Crystal  Symmetry  System  Theory  Remark  Result
Zr₄Ru₂NiGa  No. 166  +1.6% uniaxial strain along [0001]  r2SCAN meta-GGA  -  mean strain normal to the load axis -0.599 %
Co2MnSe4  Fd-3m  -  r2SCAN meta-GGA  -  separation of the two highest valence bands in the VBM spin channel 0.00 eV
VAsO₂Br  No. 11  -  r2SCAN+U  -  average Bader volume of V 11.6 Å³; average Bader volume of As 14.8 Å³; average Bader volume of O 12.8 Å³; average Bader volume of Br 30.1 Å³
HfPd₆Sb  No. 123  -  r2SCAN meta-GGA  metallic, and in good metals electrons carry most of the heat  bulk/shear modulus ratio 2.72; vl 4.63 km s⁻¹; transverse acoustic velocity 2.30 km s⁻¹; average sound velocity 2.58 km s⁻¹; ΘD 304 K; theoretical minimum κL 0.81 W/mK
C₁₄H₁₄CoN₂O₈  No. 2  -  HSE06 hybrid DFT  -  calculated minimum direct band gap 2.54 eV
YMn₂Co  No. 13  -  r2SCAN meta-GGA  -  average volume per atom 16.9 Å3/atom
SrPb₂Sb₂  No. 166  -  r2SCAN+rVV10  -  Sr-site Vzz 0.53 ×10²¹ V/m²; electric field gradient asymmetry η at the strontium nucleus 0.00; absolute value of the nuclear quadrupole coupling constant of strontium 3.90 MHz; frequency of the uppermost Sr NQR line 0.650 MHz; Pb-site Vzz -3.75 ×10²¹ V/m²; electric field gradient asymmetry η at the lead nucleus 0.00
LiTlZnCl₄  No. 11  -  r2SCAN+rVV10  -  average QTAIM charge of Li 0.91 e; average QTAIM charge of Tl 0.79 e; average QTAIM charge of Zn 1.15 e; average QTAIM charge of Cl -0.71 e
Sc₂MnAuC  No. 123  at 4 GPa  r2SCAN meta-GGA  not the ground state  lowest Γ-point phonon frequency excluding acoustic modes (imaginary reported as negative) 80.30 1/cm
Fr₃NbTeS₃  No. 160  -  r2SCAN+rVV10  -  closest Nb–S contact distance 2.27 Å; closest Nb–Te contact distance 2.68 Å; closest Fr–S contact distance 3.62 Å
CoAl(110) coating on TaN-terminated TaN(112̄1) (ε-TaN type)  -  -  r2SCAN+rVV10  -  interfacial work of separation 3.25 J/m^2; min(W_sep, 2γ_metal) 3.25 J/m^2; wetting angle θ 77.5 degrees; film–substrate separation 2.02 Å
natrite (Na₂CO₃)  -  (101)-oriented surface, NaCO₂-terminated, with O beneath, from the bulk band edges  r2SCAN meta-GGA  -  conduction band minimum below the vacuum level 0.11 eV
Pd2ScF8  C2/m  -  r2SCAN meta-GGA  -  enthalpy of formation -2.39 eV atom⁻¹
Au₂Si  No. 225  -  r2SCAN meta-GGA  -  enthalpy of formation 0.05 eV atom⁻¹
Y₃Pd  No. 63  -  r2SCAN meta-GGA  -  ωp 1.93 eV; Fermi-surface rms average of vF 2.15 ×10⁵ m/s; ρλ 31.0 ×10⁻¹⁶ Ω m²; minimum plasma frequency 1.06 eV; ωp,max 2.44 eV; resistivity–mean free path product along the best axis 20.9 ×10⁻¹⁶ Ω m²
Cd5ZnS5Te  P3m1  neutral Cd vacancy (site 5 of 5), 36-atom cell  mBEEF  doubtful  M_tot per cell 0.125 Bohr magnetons; maximum spin magnetic moment on a single atom 0.022 Bohr magnetons
C₁₅H₂₂O₂  No. 4  -  r2SCAN + spin-orbit coupling  -  spin-orbit-induced spin splitting in the valence band 0.00 meV; CB spin splitting 0.00 meV
YCo₂B₂  No. 139  -  r2SCAN meta-GGA  -  average QTAIM charge of Y 1.77 e; average QTAIM charge of Co -0.23 e; average QTAIM charge of B -0.65 e
NaPa₂WO₈  No. 65  -  r2SCAN meta-GGA  -  enthalpy of formation -3.07 eV atom⁻¹
Y3BiO3  C2/m  holes  HSE06 + spin-orbit coupling  -  Seebeck coefficient S at T = 900 K and doping concentration 1e+18 cm⁻³ 404 μV K⁻¹; Seebeck coefficient S at T = 900 K and doping concentration 1e+19 cm⁻³ 409 μV K⁻¹; Seebeck coefficient S at T = 900 K and doping concentration 1e+20 cm⁻³ 248 μV K⁻¹; Seebeck coefficient S at T = 900 K and doping concentration 1e+21 cm⁻³ 70 μV K⁻¹
I4/mcm CsN3(110) on P4mm BaTiO3(210)  -  -  r2SCAN+rVV10 with HSE06 band edges  -  barrier height for holes going from CsN₃ to BaTiO₃ -1.04 eV; barrier height for electrons going from BaTiO₃ to CsN₃ 1.08 eV
RbBe2AsH2  Cmcm  -  r2SCAN + spin-orbit coupling  -  spin-orbit-induced spin splitting in the valence band 0.00 meV; linear spin-splitting coefficient for holes 0.00 eV Å; CB spin splitting 0.00 meV; spin-splitting strength α in the conduction band 0.00 eV Å
Y₅NS₅  No. 12  -  r2SCAN meta-GGA  -  closest Y–N contact distance 2.47 Å; closest Y–S contact distance 2.64 Å
Na₂RaSnS₄  No. 121  -  r2SCAN+rVV10  -  energy offset between the first and second valence bands 0.17 eV